Simulation summary

According to r2SCAN+U+rVV10, V2Cl3F (space group C2/m) has a formation energy relative to the convex hull of 52 meV per atom and a theoretical density of 2.98 g/cm3.